Compound & Symmetry & System & Functional & Remark & Free-to-bound emission linewidth at 300 K (electron capture in charge state 0) [eV] \\
\hline
CaBa₂TeO₆ & Fm3̄m, No. 225 & Li replacing Ca & r2SCAN with HSE06 band edges & further charges may be stable & 0.67 \\